We ran MACE-MPA-0 (machine-learned potential) on CsPbInCl6 (P312) (-0.8% uniaxial strain along [11-20]) and found that its cell volume per atom is 39.7 Å3/atom. We ran HSE06 hybrid DFT on Cs2H4O20P6U3 (C2/m, monoclinic) and found that its calculated min. direct gap is 3.41 eV. We ran a fit to the RPA's screening (on r2SCAN's bands) on BaTi2O5 (C2) and found that its range-separation parameter of the model dielectric function is 1.41 Å⁻¹. When Mg2Te3Zn (Cc, monoclinic) is calculated with Slack's formula on r2SCAN+rVV10's elastic constants, the κ_lat at 300 K from Slack's equation is 1.0 W/m·K. When AlIn2Se6Y (C2/c, monoclinic) is calculated with r2SCAN with spin–orbit coupling, the E_g (r2SCAN+SOC) is 1.58 eV. When HfSe4Sn (P2/m, monoclinic) is calculated with HLE17, the D(E) averaged from about 0.4 eV below to about 0.4 eV above E_F is 0.247 states/eV per atom. We ran r2SCAN meta-GGA on ordered NdDyBiO4Br0.5Cl0.5 (P4mm, tetragonal) and found that its shear modulus is 35 GPa and its modulus of elasticity is 88 GPa. We ran r2SCAN meta-GGA on O8Pd4Sr (R-3m, rhombohedral) (absolute temperature 300 K) and found that its median heat-carrier speed in the most thermally conductive direction is 2.2 km s⁻¹ and its median heat-carrier lifetime in the most thermally conductive direction is 7.9 ps.